Computed values

tetragonal Sr₅Pd₂Sn intermetallic (I4/mcm) by r2SCAN meta-GGA => magnetisation 0.015 T, spin polarisation at Fermi level 15 %
In2NpBr6 (P21/c) by r2SCAN+U => magnetisation 0.11 T